## ordered Al₀.₅Ga₀.₅P [P-4m2]
DFT (PBEsol) results
min. optical phonon freq. at Γ (imag. as negative): 116.8 cm-1
orientation-averaged linear thermal expansion coefficient αL(300 K): 3.748 ppm/°C
Gruneisen gamma at 300 K: 0.555
constant-pressure heat capacity (Cp) at 300 K: 42.54 J/(mol K)
absolute entropy at 298.15 K: 47.76 J/(mol K)

## AuIn2 [Fm-3m], at 4 GPa
DFT (PBE) results
min. optical phonon freq. at Γ (imag. as negative): 121.8 cm-1
orientation-averaged linear thermal expansion coefficient αL(300 K): 14.88 ppm/°C
Gruneisen gamma at 300 K: 1.960
constant-pressure heat capacity (Cp) at 300 K: 75.90 J/(mol K)
absolute entropy at 298.15 K: 138.90 J/(mol K)